Calculated properties

With PBE0, we obtain for the Ca_Hf-Sr_Hf associate in baddeleyite-type HfO2 (remark: the host may rearrange around Ca_Hf–Sr_Hf(-2); the host may rearrange around Ca_Hf(0)) a complex binding energy ((Ca_Hf–Sr_Hf)^2- formed from Ca_Hf^0 + Sr_Hf^2-, energy cost of separating the pair) of 1.17 eV.

Calculations on the C_O-S_O associate in β-Ga2O3 in C2/m, No. 12 with DFT (r2SCAN) (remark: C_O–S_O(+4) may not be converged; the host may rearrange around C_O–S_O(+4)) yield a complex binding energy ((C_O–S_O)^4+ formed from C_O^4+ + S_O^0, energy cost of separating the pair) of -0.71 eV.